According to r2SCAN, BaBe2BO3F3 [P6_3, hexagonal] has a volume of the conventional unit cell of 705.6 Å³ and a number of formula units Z of 6.